crystal	space group	theory	result
Ba2Cl3F13	P1	r²SCAN	conventional cell volume (18 atoms) 335.5 Å³
CsCl-type thorium monoarsenide	-	r²SCAN	conventional cell volume (Z = 1) 48.64 Å³; volume per atom 24.32 Å³
SrSF	C2/m	HSEsol+SOC	conventional cell volume (12 atoms) 227.1 Å³
BaCaAg2Sn2	C2	r²SCAN	conventional cell volume 330.8 Å³; number of formula units Z 2
ScNi6Al6	Immm	r²SCAN	conventional cell volume 336.7 Å³; number of atoms in the cell 26
RbNaMoO4	P21/m	r²SCAN	conventional cell volume 266.0 Å³; number of formula units Z 2
NiAuBi	F-43m	r²SCAN	conventional cell volume 237.5 Å³; number of formula units Z 4
In4NPAs2	R3m	GGA-PBEsol	conventional cell volume (hexagonal axes, 24 atoms) 577.9 Å³
orthorhombic platinum silicide	-	GGA-PBEsol	conventional cell volume (8 atoms) 119.1 Å³
K2CuXeO6	C2/m	r²SCAN	conventional cell volume 379.2 Å³; number of formula units Z 2; volume per atom 18.96 Å³
Ta2NbSe2S4	Cmcm	vdW-DF3-opt2	conventional cell volume (Z = 4) 712.4 Å³
barium selenite	P21/m	GGA-PBE	conventional cell volume 182.2 Å³; number of atoms in the cell 10; volume per atom 18.22 Å³